Calculated properties

[r2SCAN+U+rVV10] CsCrCl3 (space group C2/c): T_MF = 181 K, asymptotic Curie temperature = -188 K